Calculations on NiSi(BO₃)₂ in R3̄, No. 148 with r2SCAN+U shifted to the HSE06 gap yield a photon energy at which the direct absorption coefficient reaches 1 μm⁻¹ of 6.00 eV, a calculated onset energy in excess of the band gap Eg of 0.22 eV, a photon energy at which the direct absorption coefficient reaches 10 μm⁻¹ of 6.51 eV, a direct contribution to the absorption coefficient at 589 nm of 0.00 per μm and a limiting efficiency of a 0.5-micrometre-thick solar cell based on the direct absorption spectrum of 0.0 %. Calculations on an O dopant on a Cl site (O(Cl)) in Na₃DyCl₆ in P2₁/c, No. 14 (site 4e at 0.25 0.69 0.42) with r2SCAN+rVV10 with HSE06 band edges (remark: 4f levels left out) yield a (2+/+) thermodynamic transition level above the valence band edge of 0.51 eV, a (2+/+) thermodynamic transition level below the conduction band edge of 6.26 eV, a (+/0) thermodynamic transition level above the valence band edge of 1.50 eV, a (+/0) thermodynamic transition level below the conduction band edge of 5.26 eV, a (0/-) thermodynamic transition level above the valence band edge of 1.90 eV and a (0/-) thermodynamic transition level below the conduction band edge of 4.86 eV. Calculations on YZrNi4Ga2 in P-6m2 with r²SCAN yield a bare intraband plasma frequency ħω_p of 4.27 eV, a lowest of the three principal unscreened plasma energies of 2.87 eV, a lowest volume plasmon energy Ep of 14.50 eV, a plasmonic figure of merit −ε′/ε″ at 633 nm of 0.02, a solar absorptance αs (opaque) of 42 % and a luminous transmittance T_lum for a 10 nm thin film of 30 %. Calculations on ScAl₂B₆ in P6/mmm, No. 191 with HSE yield a DOS near EF (about ±0.2 eV) of 0.159 states/eV per atom, a modulus of rigidity (Hill average) of 155.9 GPa, a Hill Young's modulus EH of 371.3 GPa, a stiffness matrix element C11 of 554.9 GPa, a stiffness matrix element C12 of 100.6 GPa and a stiffness matrix element C13 of 33.94 GPa. With r2SCAN with HSE06 band edges, we obtain for a Tm dopant on an Al site (Tm(Al)) in BeAl₂SiN₄ in I4̄2m, No. 121 a no-phonon line energy for electron trapping by the defect in charge state +1 of 3.86 eV, a lattice reorganization energy λ (e⁻ capture, initial q = +1) of 0.76 eV, a mean phonon energy ħω for electron capture at q = +1 of 82 meV, a lower-bound estimate of the Huang–Rhys parameter S for electron trapping in charge state +1 of 9.3, a classical barrier for nonradiative electron capture in the +1 charge state of 3.15 eV and an emission peak energy for radiative electron capture in charge state +1 of 3.10 eV. With GGA-PBEsol, we obtain for a neutral Ni-site vacancy (V(Ni)) in a sheet of IrNi₃Se₈ (36-atom cell) an E_vac − EF of 5.07 eV. Calculations on Pu3SeBr7 in P3m1 with r2SCAN+rVV10 shifted to the HSE06 gap yield a n(E ⊥ c) at 589 nm of 2.05 and an index of refraction along c at a wavelength of 589 nm of 1.86. With r²SCAN, we obtain for BaCu₃ in P6₃/mmc, No. 194 a maximum ρλ over the transport axes of 36.8 ×10⁻¹⁶ Ω m². Calculations on Sr2ZnSbN in P21/m (at 600 K) with r2SCAN+rVV10 yield a percentage ratio of third-order to harmonic forces under classical thermal sampling of 27, a percent of heat-carrying phonon scattering due to four-phonon processes of 13 and a wave-like tunneling share of κL in percent of 11. With HSE, we obtain for LaZnSnH in P4/nmm, No. 129 a calculated SOC-corrected band gap of 0.00 eV. With r²SCAN, we obtain for YSc₅In₄ in P4/mmm, No. 123 a cell volume per atom of 23.6 A^3/atom. Calculations on K(110) on Na2O(110) (antifluorite structure) with r2SCAN+rVV10 yield a vertical distance across the interface of 2.55 Å. With MACE-MPA-0 (machine-learned potential), we obtain for MgHgS2 in I41/amd a cell volume per atom of 20.6 A^3/atom. Calculations on BaPtSb2 in Cmcm with r2SCAN+rVV10 yield a stiffness coefficient c44 of 25.5 GPa, a stiffness coefficient c55 of 29.7 GPa and a stiffness coefficient c66 of 35.5 GPa. Calculations on Cu6Au2Ge in P2/m with r²SCAN yield a Drude plasma energy ħΩ_p of 6.08 eV, a √⟨v_F²⟩ of 8.15 ×10⁵ m/s, a ρλ of 11.5 ×10⁻¹⁶ Ω m², a minimum plasma frequency of 5.23 eV, a maximum plasma energy ħω_p of 6.68 eV and a figure of merit ρλ along the optimal transport axis of 8.95 ×10⁻¹⁶ Ω m². Calculations on ZrRh in Cmcm, No. 63 with r²SCAN yield a density of electronic states at εF of 0.70 per eV per atom.